DFT results

formula & symmetry & method & remark & result \\
\hline
LaErAg2Si2 & P-3m1 & HSE06 & another spin order may be lower & total magnetic moment 3.05 μB per formula unit \\
MnRh3Ga2 & P-3m1 & PBEsol & - & net magnetic moment 4.40 μB/formula unit \\
AuCeSb2 & P4/nmm & SCAN & - & net magnetic moment 0.54 μB per formula unit \\
Ir2ThB2 & P6222 & r2SCAN & - & net magnetic moment 0.00 μB per formula unit \\